Calculated properties

CdPb2STe2 (space group P-3m1, trigonal) / PBEsol / lowest optical phonon at the zone centre (negative if imaginary): 48.49 cm⁻¹ / mean lattice thermal conductivity at 300 K: 1.004 W/(m K) / lattice thermal conductivity across the c axis at 300 K: 0.998 W/(m K) / lattice thermal conductivity along the c axis at 300 K: 1.016 W/(m K) / mean lattice thermal conductivity at 300 K with a single isotope of each element: 1.005 W/(m K)
ScCdAgI6 (space group P312, trigonal) / r²SCAN / electronic permittivity by r2SCAN: 6.16
Zr6N (space group P-31m, trigonal) / r²SCAN / calculated band gap: 0.00 eV
LiPd (space group Fd-3m) / r²SCAN / density: 6.66 g/cm³ / cohesive energy: 3.20 eV/atom / states at Fermi level: 0.447 per eV per atom
Bi3PtNi2Sc3 (space group I-4m2, tetragonal) / r2SCAN+rVV10 / volume: 20.7 Å³ per atom
MoTaTiB6 (space group R3m, rhombohedral) / r²SCAN / volume: 8.8 Å³ per atom
PtCs3C2 (space group P-31m, trigonal) / PBEsol / lowest optical vibration at Γ: 11 cm⁻¹ / highest vibration at Γ, without the longitudinal shift: 1755 cm⁻¹ / root-mean-square frequency of the vibrations: 467 cm⁻¹
barium samarium tantalate (space group I4/m, tetragonal) / r²SCAN / volume: 15.6 Å³ per atom
MnVO5As (space group C2/c, monoclinic) / a study of an altermagnet's splitting in HSE06 (with r2SCAN's k-mesh correction) (remark: from a coarse k-mesh) / mean altermagnetic splitting in HSE06: 0.065 eV
K3TaS4 (space group I-43m) / HSEsol / formation energy: -1.35 eV per atom
Si: the Si(001) surface with 1 B, 1 Cl and 4 H added, structure e9f254 / PBEsol / energy from the start: -0.53 eV
TmTlSe2 (space group R-3m, rhombohedral) / HSE06 (remark: 4f levels left out) / calculated least direct gap: 2.57 eV